Simulation summary

Compound  Space group  Functional  Remark  Magnetic moment [μB/formula unit]
Cu4 Hf3 Si2  P$\bar{6}$2m  r2SCAN  -  0.00
Se3 Ti2  R$\bar{3}$  r2SCAN  -  0.81
Ca2 Fe1 O6 Sr1  I4/m  PBEsol  doubtful: the run may have ended in a false, metastable or unconverged electronic or spin state; another spin order may be lower  2.64
Fe2 O3 Se1 Si1  Cmcm  r2SCAN+rVV10  -  0.00